{"formula": "TlCu2Se2", "sg": "#139", "xc": "DFT-r2SCAN", "remark": "metallic, and in good metals electrons carry most of the heat", "bulk over shear modulus": 2.43, "longitudinal sound speed [km/s]": 2.94, "transverse sound speed [km/s]": 1.52, "mean sound speed [km/s]": 1.70, "Debye temperature [K]": 182, "minimum lattice thermal conductivity [W/(m K)]": 0.43}
{"formula": "SnSb4O12", "sg": "#139", "xc": "DFT-r2SCAN", "bulk over shear modulus": 1.91, "longitudinal sound speed [km/s]": 6.73, "transverse sound speed [km/s]": 3.74, "mean sound speed [km/s]": 4.16, "Debye temperature [K]": 531, "minimum lattice thermal conductivity [W/(m K)]": 1.4}
{"formula": "C13H15ClN2O", "sg": "P21", "xc": "r2SCAN+rVV10", "bulk over shear modulus": 2.07, "longitudinal sound speed [km/s]": 3.95, "transverse sound speed [km/s]": 2.14, "mean sound speed [km/s]": 2.39, "Debye temperature [K]": 343, "minimum lattice thermal conductivity [W/(m K)]": 1.1}
{"formula": "Ba2Pt", "sg": "P42/mnm", "xc": "DFT-r2SCAN", "remark": "metallic, and in good metals electrons carry most of the heat", "bulk over shear modulus": 2.30, "longitudinal sound speed [km/s]": 2.61, "transverse sound speed [km/s]": 1.37, "mean sound speed [km/s]": 1.53, "Debye temperature [K]": 129, "minimum lattice thermal conductivity [W/(m K)]": 0.24}
{"formula": "Ti2Co3Pt3", "sg": "#47", "xc": "DFT-r2SCAN", "remark": "metallic, and in good metals electrons carry most of the heat", "bulk over shear modulus": 1.80, "longitudinal sound speed [km/s]": 5.30, "transverse sound speed [km/s]": 2.99, "mean sound speed [km/s]": 3.33, "Debye temperature [K]": 417, "minimum lattice thermal conductivity [W/(m K)]": 1.1}
{"formula": "MgAlCrO4 spinel", "sg": "#74", "xc": "r2SCAN+U", "bulk over shear modulus": 2.07, "longitudinal sound speed [km/s]": 8.91, "transverse sound speed [km/s]": 4.84, "mean sound speed [km/s]": 5.40, "Debye temperature [K]": 748, "minimum lattice thermal conductivity [W/(m K)]": 2.2}
{"formula": "NdIr2B2", "sg": "#70", "xc": "DFT-r2SCAN", "remark": "metallic, and in good metals electrons carry most of the heat", "bulk over shear modulus": 3.59, "longitudinal sound speed [km/s]": 4.80, "transverse sound speed [km/s]": 2.16, "mean sound speed [km/s]": 2.44, "Debye temperature [K]": 294, "minimum lattice thermal conductivity [W/(m K)]": 0.83}
{"formula": "FeGa2Se2S2", "sg": "#5", "xc": "DFT-r2SCAN", "bulk over shear modulus": 1.74, "longitudinal sound speed [km/s]": 4.27, "transverse sound speed [km/s]": 2.44, "mean sound speed [km/s]": 2.71, "Debye temperature [K]": 284, "minimum lattice thermal conductivity [W/(m K)]": 0.63}
{"formula": "Ag2PdRuF8", "sg": "#2", "xc": "DFT-r2SCAN", "bulk over shear modulus": 3.65, "longitudinal sound speed [km/s]": 3.05, "transverse sound speed [km/s]": 1.37, "mean sound speed [km/s]": 1.54, "Debye temperature [K]": 188, "minimum lattice thermal conductivity [W/(m K)]": 0.54}
{"formula": "LaNiRhSi2", "sg": "#129", "xc": "DFT-r2SCAN", "remark": "metallic, and in good metals electrons carry most of the heat", "bulk over shear modulus": 1.66, "longitudinal sound speed [km/s]": 5.94, "transverse sound speed [km/s]": 3.43, "mean sound speed [km/s]": 3.81, "Debye temperature [K]": 444, "minimum lattice thermal conductivity [W/(m K)]": 1.1}
{"formula": "Ba2Ta5O9", "sg": "#123", "xc": "DFT-r2SCAN", "remark": "metallic, and in good metals electrons carry most of the heat", "bulk over shear modulus": 1.64, "longitudinal sound speed [km/s]": 6.03, "transverse sound speed [km/s]": 3.50, "mean sound speed [km/s]": 3.88, "Debye temperature [K]": 488, "minimum lattice thermal conductivity [W/(m K)]": 1.3}
{"formula": "C26H29HgNO3", "sg": "#1", "xc": "r2SCAN+rVV10", "bulk over shear modulus": 2.02, "longitudinal sound speed [km/s]": 3.11, "transverse sound speed [km/s]": 1.70, "mean sound speed [km/s]": 1.90, "Debye temperature [K]": 273, "minimum lattice thermal conductivity [W/(m K)]": 0.84}
{"formula": "Zr2AuP", "sg": "#166", "xc": "DFT-r2SCAN", "remark": "metallic, and in good metals electrons carry most of the heat", "bulk over shear modulus": 2.44, "longitudinal sound speed [km/s]": 4.87, "transverse sound speed [km/s]": 2.51, "mean sound speed [km/s]": 2.81, "Debye temperature [K]": 308, "minimum lattice thermal conductivity [W/(m K)]": 0.74}
{"formula": "MgAg2Al", "sg": "P4/mmm", "xc": "DFT-r2SCAN", "remark": "metallic, and in good metals electrons carry most of the heat", "bulk over shear modulus": 2.40, "longitudinal sound speed [km/s]": 4.58, "transverse sound speed [km/s]": 2.37, "mean sound speed [km/s]": 2.65, "Debye temperature [K]": 307, "minimum lattice thermal conductivity [W/(m K)]": 0.79}
{"formula": "Sr2TiRuO6", "sg": "#225", "xc": "DFT-r2SCAN", "bulk over shear modulus": 1.84, "longitudinal sound speed [km/s]": 7.57, "transverse sound speed [km/s]": 4.25, "mean sound speed [km/s]": 4.73, "Debye temperature [K]": 615, "minimum lattice thermal conductivity [W/(m K)]": 1.7}
{"formula": "Hf3PdAu2Al3", "sg": "#189", "xc": "DFT-r2SCAN", "remark": "metallic, and in good metals electrons carry most of the heat", "bulk over shear modulus": 2.01, "longitudinal sound speed [km/s]": 4.73, "transverse sound speed [km/s]": 2.59, "mean sound speed [km/s]": 2.89, "Debye temperature [K]": 329, "minimum lattice thermal conductivity [W/(m K)]": 0.81}